Computed values

## BaAgScSe3 in Cmcm
r2SCAN+rVV10 results
centroid of the occupied Se 4p PDOS (E_VBM = 0): -2.56 eV